compound  symmetry  case  method  result
Sr5CaSe6  C2/m, no. 12  at 600 kelvin  r2SCAN+rVV10  median free path (heat carriers) 18 nm; median speed (heat carriers) 2.2 km/s; median lifetime (heat carriers) 8.0 ps
Pt2GaGe  Pmmn, no. 59  -  r²SCAN  width of hyperbolic range 0.25 eV; mean interband ε2 from 800 to 2500 nm 13
Ca2TiTaO6  C2/m  -  r2SCAN+U  electron mass (at 2° from the normal to the bc plane) 0.63 m_e; electron mass (along b) 1.1 m_e; electron mass (at 2° from c) 1.2 m_e
Hf2TaNbGe2  Immm, no. 71  -  PET-OMAD-S (machine-learned potential)  formation energy -0.65 eV per atom
PbFe(BO3)2  R-3  -  r2SCAN+U  resistivity times mean free path along worst axis 561 ×10⁻¹⁶ Ω m²; spin polarisation of current 14 %
YSc2AgO  P4/mmm, no. 123  -  r²SCAN  colour CIELAB (L*) 76; colour CIELAB (a*) -4; colour CIELAB (b*) 2; colour CIELAB (C*) 5
C9H10ClNO  P-1, no. 2  -  r2SCAN+rVV10  quadrupole coupling size (N) 1.88 MHz; highest NQR line (N) 1.62 MHz; field gradient Vzz (Cl) 35.0 ×10²¹ V/m²; field gradient's asymmetry (Cl) 0.07; quadrupole coupling size (Cl) 69.2 MHz; highest NQR line (Cl) 34.6 MHz
Y2PdGe2  P4/mbm  (100) surface, 10.1 Å film  GGA-PBEsol  density of states within about 0.2 eV of the Fermi level 0.590 states/eV per atom
Bi3Se4  R-3m, no. 166  -  r2SCAN+rVV10  density 7.69 g/cm³; energy above competing phases 76 meV/atom; cohesive energy 2.98 eV/atom; states at Fermi level 0.37 per eV per atom
Y3Hf3Rh9Si2  P-62m  -  r²SCAN  field gradient Vzz (Si) -1.26 ×10²¹ V/m²; field gradient's asymmetry (Si) 0.00
Zn3BeS4  R3m  -  r²SCAN  electrons per atom (filled shells, Zn 3d) 10; band centre from the valence band top (filled shells, Zn 3d) -6.23 eV; electrons per atom (filled shells, S 3p) 5.1; band centre from the valence band top (filled shells, S 3p) -2.77 eV
Ba4SeS3  Cmmm, no. 65  at 600 kelvin  r2SCAN+rVV10  median free path (heat carriers) 35 nm; median speed (heat carriers) 1.9 km/s; median lifetime (heat carriers) 15 ps